crystal	symmetry	theory	bulk modulus [GPa]
Hg4Mg3Se2Te5	R3m	GGA-PBEsol	41
NpGa4	Imma	r²SCAN	78
Y2GeAs	R-3m	r2SCAN+rVV10	76
PdSnS	Pca21	r²SCAN	104
HfPdNiGa	F-43m	GGA-PBEsol	174
MgScAlHfO6	R3	r²SCAN	176
ScCuSn	F-43m	r²SCAN	94
Mg2Mn2S3Te	R3m	MACE-MPA-0+D3(BJ) (machine-learned potential)	43